crystal	symmetry	functional	result	observed
Ga3IrSc2	Fmmm	r2SCAN	hull distance 71 meV/atom; cohesion energy 4.73 eV/atom; total DOS at the Fermi energy 0.41 per eV per atom; bare electronic specific heat coefficient γ 5.76 mJ/(mol K²); mass per unit volume 7.92 g/cc; formation energy with SOC -0.781 eV/atom	-
CaGaZn	P63/mmc	r2SCAN	hull distance 18 meV/atom; cohesion energy 2.60 eV/atom; total DOS at the Fermi energy 0.41 per eV per atom; bare electronic specific heat coefficient γ 2.88 mJ/(mol K²); mass per unit volume 4.59 g/cc	-
Au3GaZn	P21/m	r2SCAN	hull distance 44 meV/atom; cohesion energy 3.07 eV/atom; total DOS at the Fermi energy 0.24 per eV per atom; bare electronic specific heat coefficient γ 2.90 mJ/(mol K²); mass per unit volume 13.9 g/cc; formation energy with SOC -0.159 eV/atom	-
Tb2Mn3Si5	P4/mnc	r2SCAN	hull distance 2 meV/atom; total DOS at the Fermi energy 0.39 per eV per atom; bare electronic specific heat coefficient γ 9.1 mJ/(mol K²); mass per unit volume 6.64 g/cc; total mag. moment w/o 4f contribution 1.77 μB per formula unit	-
CeN6Nd5	C2/m	r2SCAN	hull distance 0.0 meV/atom; total DOS at the Fermi energy 0.24 per eV per atom; bare electronic specific heat coefficient γ 6.7 mJ/(mol K²); mass per unit volume 7.77 g/cc	-
Mo2Ta6Ti	C2/m	r2SCAN	hull distance 28 meV/atom; cohesion energy 7.16 eV/atom; total DOS at the Fermi energy 0.98 per eV per atom; bare electronic specific heat coefficient γ 20.88 mJ/(mol K²); mass per unit volume 14.09 g/cc; formation energy with SOC -0.088 eV/atom	-
Ba3Mn2O6	I4/mmm	r2SCAN+U	hull distance 56 meV/atom; total DOS at the Fermi energy 0.15 per eV per atom; bare electronic specific heat coefficient γ 4.0 mJ/(mol K²); mass per unit volume 6.05 g/cc	-
Cu	Fm-3m	r2SCAN	hull distance 0.0 meV/atom; cohesion energy 3.89 eV/atom; total DOS at the Fermi energy 0.28 per eV per atom; bare electronic specific heat coefficient γ 0.67 mJ/(mol K²); mass per unit volume 9.22 g/cc	cohesive energy 81.2 kcal/mol, or 3.52 eV per atom (at 0 K), Sommerfeld coefficient 0.695 mJ/(mol K²) (critically evaluated literature value), density 8.9 g/cm³ (fcc)
Ge2LaMn3	P63/mmc	r2SCAN	hull distance 53 meV/atom; cohesion energy 4.05 eV/atom; total DOS at the Fermi energy 0.63 per eV per atom; bare electronic specific heat coefficient γ 8.94 mJ/(mol K²); mass per unit volume 6.46 g/cc	-
Au2NiSn4	C2/m	r2SCAN	hull distance 7 meV/atom; cohesion energy 3.65 eV/atom; total DOS at the Fermi energy 0.36 per eV per atom; bare electronic specific heat coefficient γ 5.88 mJ/(mol K²); mass per unit volume 10.08 g/cc; formation energy with SOC -0.155 eV/atom	-
CrMoNbTa	F-43m	r2SCAN	hull distance 111 meV/atom; cohesion energy 5.87 eV/atom; total DOS at the Fermi energy 0.76 per eV per atom; bare electronic specific heat coefficient γ 7.20 mJ/(mol K²); mass per unit volume 11.02 g/cc; formation energy with SOC 0.007 eV/atom	-
Hf2As	Pnnm	r2SCAN	hull distance 0.0 meV/atom; cohesion energy 6.10 eV/atom; total DOS at the Fermi energy 0.51 per eV per atom; bare electronic specific heat coefficient γ 3.57 mJ/(mol K²); mass per unit volume 12.23 g/cc; formation energy with SOC -0.906 eV/atom	-
LaPd2Zn2	I4/mmm	r2SCAN	hull distance 33 meV/atom; cohesion energy 3.68 eV/atom; total DOS at the Fermi energy 0.46 per eV per atom; bare electronic specific heat coefficient γ 5.40 mJ/(mol K²); mass per unit volume 8.24 g/cc	-
GeSiV	P3212	r2SCAN	hull distance 109 meV/atom; cohesion energy 4.67 eV/atom; total DOS at the Fermi energy 0.44 per eV per atom; bare electronic specific heat coefficient γ 3.15 mJ/(mol K²); mass per unit volume 6.24 g/cc	-
CaMgPd6	P4/mmm	r2SCAN	hull distance 34 meV/atom; cohesion energy 4.04 eV/atom; total DOS at the Fermi energy 0.84 per eV per atom; bare electronic specific heat coefficient γ 15.84 mJ/(mol K²); mass per unit volume 9.04 g/cc	-
Ba7SbSe5	Cmcm	r2SCAN+rVV10	hull distance 28 meV/atom; cohesion energy 4.53 eV/atom; total DOS at the Fermi energy 0.13 per eV per atom; bare electronic specific heat coefficient γ 4.0 mJ/(mol K²); mass per unit volume 4.90 g/cc; formation energy with SOC -2.073 eV/atom	-